{"formula": "C20H8Se2", "sg": "P2_1/c, monoclinic", "xc": "rVV10", "unit-cell volume [Å³]": 649.2, "number of formula units Z": 2}
{"formula": "CdZn2S3", "sg": "P3m1", "xc": "PBE", "cell volume (6 atoms) [Å³]": 132.4}